We ran r²SCAN on Sc2HfAu (P4/mmm) and found that its softest optical mode frequency at q = 0 (negative if unstable) is 79.45 cm^-1.
We ran r²SCAN on S3SmTb (#62) (remark: 4f levels left out) and found that its calculated E_gap is 1.05 eV.
We ran EAM (force field) on Co3Ta (#139) and found that its softest optical mode frequency at q = 0 (negative if unstable) is 153.4 cm^-1.
We ran r2SCAN+rVV10 on Ge–Sb–Te–Se glass (9 at.% Ge, 17 at.% Sb, 10 at.% Te and 64 at.% Se) (remark: a learned potential made the glass) and found that its high-frequency dielectric constant ε∞ is 9.99 and its static dielectric constant is 21.8.
When Ta2NbTe4Se2 (P3m1) is calculated with r2SCAN+rVV10, the Ta 5d PDOS at EF (states/eV/Ta atom) is 0.76, the Nb 4d PDOS at EF (states/eV/Nb atom) is 1.47, the Te 5s PDOS at EF (states/eV/Te atom) is 0.006, the Te 5p PDOS at EF (states/eV/Te atom) is 0.14 and the Se 4p PDOS at EF (states/eV/Se atom) is 0.13.
We ran r²SCAN on AlCu4Ga3La2 (#115) and found that its absorption cross section per particle volume (C_abs/V) for a small sphere immersed in water, 400 to 700 nm is 22 μm²/μm³ and its absorption cross section per particle volume (C_abs/V) for a small sphere immersed in water, 700 to 1350 nm is 5.7 μm²/μm³.
When C3GeSi4 (#25) (+1% biaxial strain in the (001) plane) is calculated with rev-vdW-DF2 (remark: doubtful), the strain energy is 2.247 meV atom⁻¹.
We ran LDA on YAu5As (P4/mmm) and found that its density of states N(E) averaged over approximately EF ± 0.2 eV is 0.425 states/eV per atom.